Within r2SCAN, Er2Mn12P7 (P-6) is found to have a maximum sphere-projected spin moment m_s without 4f moments of 3.71 Bohr magnetons.
Within r2SCAN, Nd3ReO7 (Cmcm, no. 63) is found to have a maximum sphere-projected spin moment m_s without 4f moments of 0.84 Bohr magnetons, a mean spin splitting ⟨ΔE_s⟩ of the filled bands (topmost 1 eV) of 0.007 eV, a splitting between spin-up and spin-down bands averaged over the bottom 1 eV of empty states of 0.004 eV and an altermagnetic stabilisation energy, min E_other − min E_AM of -0.2 meV per magnetic atom.